Calculated properties

Formula & Space group & Functional & Volume of the MLFF-optimized structure without DFT optimization [A^3/atom] & E_f (MLIP energy and geometry, not DFT-relaxed) [eV per atom] & Energy relative to competing phases from a machine-learning potential, on a geometry optimized with the potential but not with DFT [meV/atom] \\
\hline
AlB₃C₃ & P2₁/c & a learned potential, on a structure that the potential relaxed and DFT didn't & 9.00 & -0.083 & 66 \\